- crystalline W3Mg on top of a-HfSiO4: r2SCAN (remark: a learned potential made the glass) work function of the metal surface exposed by separating the interface 4.144 eV, unrelaxed work of separation 2.224 J m-2
- crystalline Zr3Sc on top of a-Al2O3, interfacial oxygen 4.5 nm⁻²: r2SCAN (remark: a learned potential made the glass) work function of the metal surface exposed by separating the interface 3.362 eV, unrelaxed work of separation 3.097 J m-2
- crystalline Mo3WC4 on top of a-ZrO2, interfacial oxygen 2 nm⁻²: r2SCAN (remark: a learned potential made the glass) work function of the metal surface exposed by separating the interface 5.280 eV, unrelaxed work of separation 2.468 J m-2
- Ga3Co on top of a-HfO2: r2SCAN (remark: a learned potential made the glass) work function of the metal surface exposed by separating the interface 4.228 eV, unrelaxed work of separation 0.777 J m-2
- Ir3Ru on top of a-Al2O3: r2SCAN (remark: a learned potential made the glass) work function of the metal surface exposed by separating the interface 4.95 eV, unrelaxed work of separation 1.55 J m-2
- crystalline VWN2 on top of a-HfSiO4, interfacial oxygen 7 nm⁻²: r2SCAN (remark: a learned potential made the glass) work function of the metal surface exposed by separating the interface 6.233 eV
- TaW on top of a-Al2O3: r2SCAN (remark: a learned potential made the glass) work function of the metal surface exposed by separating the interface 4.10 eV, unrelaxed work of separation 2.91 J m-2
- Ti3Fe on top of a-HfSiO4: r2SCAN (remark: a learned potential made the glass) work function of the metal surface exposed by separating the interface 3.363 eV, unrelaxed work of separation 2.618 J m-2
- Lu on top of a-Al2O3: r2SCAN (remark: a learned potential made the glass) work function of the metal surface exposed by separating the interface 3.011 eV, unrelaxed work of separation 5.001 J m-2
- crystalline Rh3Pt on top of a-Al2O3, interfacial oxygen 2 nm⁻²: r2SCAN (remark: a learned potential made the glass) work function of the metal surface exposed by separating the interface 5.708 eV, unrelaxed work of separation 1.424 J m-2
- crystalline Ti3ZrN4 on amorphous HfO2: r2SCAN (remark: a learned potential made the glass) work function of the metal surface exposed by separating the interface 2.513 eV, unrelaxed work of separation 1.810 J m-2
- Ca3Ba on amorphous HfO2: r2SCAN (remark: a learned potential made the glass) work function of the metal surface exposed by separating the interface 2.66 eV